Simulation summary

AMSET without the carriers' screening of phonons (r²SCAN's bands fitted to HSE06's, with spin-orbit coupling) predicts that HfZnN2 in P3m1 has a POP share of the total hole scattering rate at 600 K (pure crystal) of 96 %, a ratio of the maximum p-type power factor along the best axis to the worst-axis power factor at the same carrier concentration (AMSET, 600 K) of 2.3, an AMSET best-axis power factor S²σ at optimal hole doping at 600 K of 10.3 μW/(cm K²), an AMSET electrical conductivity at 600 K for a hole concentration of 10¹⁹ cm⁻³ of 30 S/cm and an AMSET-calculated mobility at 600 K for a hole concentration of 10¹⁹ cm⁻³ of 18 cm² V⁻¹ s⁻¹.
AMSET without the carriers' screening of phonons (r²SCAN's bands fitted to HSE06's, with spin-orbit coupling) predicts that Tl2Ag2SnTe4 in Fmm2 has a POP share of the total hole scattering rate at 600 K (pure crystal) of 98 %, a ratio of the maximum p-type power factor along the best axis to the worst-axis power factor at the same carrier concentration (AMSET, 600 K) of 4.0, an AMSET best-axis power factor S²σ at optimal hole doping at 600 K of 6.6 μW/(cm K²), an AMSET electrical conductivity at 600 K for a hole concentration of 10¹⁹ cm⁻³ of 18 S/cm and an AMSET-calculated mobility at 600 K for a hole concentration of 10¹⁹ cm⁻³ of 11 cm² V⁻¹ s⁻¹.